LDA predicts that Ga2Al2As3Sb [Fmm2] has a hole mass (harmonic mean over directions) of 0.148 m_e.